We ran PBEsol+DMFT on W2AlNi [Pmm2] (on the lattice of W2IrNi) and found that its γ is 11.340 mJ/(mol K²).
We ran PBEsol+DMFT on GaPdLa2 [P4/mmm, tetragonal] and found that its γ is 5.944 mJ/(mol K²).